When ZnHgSeTe (R3m, #160) is calculated with r²SCAN, the unit-cell volume (hexagonal axes, 12 atoms) is 346.2 Å³.

When Mg7MnTa16O48 (Fmmm) is calculated with HSE06, the unit cell volume is 3295 Å³ and the number of formula units Z is 4.

We ran r²SCAN on NiCo<sub>3</sub>Mn (R3m, #160) and found that its unit cell volume (hexagonal axes, Z = 3) is 171.5 Å³.

We ran PBEsol on Zn<sub>2</sub>Ag<sub>6</sub>Au (C2/m, #12) and found that its volume of the unit cell is 289.1 Å³, its number of atoms in the cell is 18 and its volume per atom is 16.06 Å³.

We ran r2SCAN+rVV10 on Cs<sub>3</sub>S<sub>4</sub>I<sub>9</sub> (P2, #3) and found that its unit cell volume is 1471 Å³ and its number of atoms in the cell is 32.

We ran LAK on VTi<sub>6</sub>C<sub>2</sub>N<sub>5</sub> (R3m, #160) and found that its unit cell volume (hexagonal axes) is 411.9 Å³ and its number of formula units Z is 3.

When ReTl<sub>3</sub>O<sub>5</sub> (P2<sub>1</sub>, #4) is calculated with r²SCAN, the unit cell volume is 397.6 Å³ and the number of atoms in the cell is 18.

We ran r²SCAN on PdNiPt<sub>2</sub>Ge<sub>2</sub> (P-4m2, #115) and found that its unit cell volume (6 atoms) is 87.28 Å³ and its volume per atom is 14.55 Å³.

When AgCuZnSiSe4 (I-4) is calculated with HSE12, the unit-cell volume (16 atoms) is 367.1 Å³.

When WIrSe<sub>5</sub> (P-3m1, #164) is calculated with r2SCAN+rVV10, the unit cell volume (Z = 2) is 290.8 Å³.

We ran r²SCAN on Pb<sub>5</sub>CdS<sub>2</sub>Se<sub>4</sub> (P1, #1) (remark: doubtful: two programs disagree under PBEsol) and found that its volume of the unit cell (Z = 1) is 333.6 Å³.

When Co<sub>6</sub>Y<sub>12</sub>Te (Im-3, #204) is calculated with r²SCAN, the unit cell volume is 927.6 Å³ and the number of formula units Z is 2.

We ran r²SCAN on Cd5SeS4 (R3m) and found that its volume of the unit cell (hexagonal axes, 30 atoms) is 781.5 Å³ and its volume per atom is 26.05 Å³.

We ran PBEsol on NiCoMgSi<sub>2</sub> (P4/nmm, #129) and found that its unit cell volume (10 atoms) is 135.7 Å³.

We ran rev-vdW-DF2 on WMo3S4Te4 (Pm) and found that its unit cell volume (12 atoms) is 261.6 Å³ and its volume per atom is 21.80 Å³.

When C16H12N3O4Re (P-1) is calculated with r2SCAN+rVV10, the volume of the conventional unit cell is 768.2 Å³ and the number of atoms in the cell is 72.

When ZnSnCaSb<sub>2</sub> (Cmc2<sub>1</sub>, #36) is calculated with HSE06, the unit cell volume (20 atoms) is 560.6 Å³.

When Bi<sub>2</sub>OsSb<sub>2</sub>Br<sub>2</sub> (I4/m, #87) is calculated with PBE, the cell volume V (Z = 4) is 987.6 Å³.

We ran r²SCAN on ordered Cd<sub>0.25</sub>Zn<sub>0.75</sub>O (I-42m, #121) and found that its unit cell volume is 206.1 Å³ and its number of atoms in the cell is 16.

We ran r2SCAN+U+rVV10 on MnSbF8 (C2/c) and found that its conventional cell volume (40 atoms) is 512.8 Å³ and its volume per atom is 12.82 Å³.

When Ni31Si (I4/mmm) is calculated with r²SCAN, the cell volume is 672.6 Å³, the number of formula units Z is 2 and the volume per atom is 10.51 Å³.

We ran r2SCAN+D4 on Ta3Si2N6 (R-3m) and found that its volume of the conventional unit cell (hexagonal axes, Z = 3) is 347.2 Å³.

When HgSnS<sub>2</sub> (P-1, #2) is calculated with PBEsol, the volume of the conventional unit cell is 185.3 Å³ and the number of formula units Z is 2.

When Ru<sub>6</sub>WMoGe<sub>8</sub> (R3, #146) is calculated with r²SCAN, the conventional cell volume (hexagonal axes) is 700.5 Å³ and the number of formula units Z is 3.

We ran r²SCAN on Pt<sub>6</sub>IrFe (I4/mmm, #139) and found that its cell volume V (16 atoms) is 237.1 Å³ and its volume per atom is 14.82 Å³.

When Sr4RhSn11O16 (P1) is calculated with r²SCAN, the unit cell volume is 578.6 Å³ and the number of formula units Z is 1.

When Al<sub>5</sub>Ir (Pmmm, #47) is calculated with mBEEF, the unit-cell volume is 88.14 Å³, the number of atoms in the cell is 6 and the volume per atom is 14.69 Å³.

We ran PBEsol on Ti2NbGe3 (P-6m2) and found that its cell volume V is 96.22 Å³ and its number of atoms in the cell is 6.

We ran SOGGA11 on K2TeBr4I2 (I4/m) and found that its unit cell volume (18 atoms) is 882.9 Å³.

When B<sub>2</sub>PAs (P-4m2, #115) is calculated with PET-OMat-S (machine-learned potential), the volume of the unit cell (4 atoms) is 51.35 Å³.

We ran r²SCAN on YCsS<sub>2</sub> (R-3m, #166) and found that its volume of the conventional unit cell (hexagonal axes, Z = 3) is 349.9 Å³.

When Ca2Cl3Br (P-6m2) is calculated with r²SCAN, the cell volume V is 210.6 Å³ and the number of formula units Z is 1.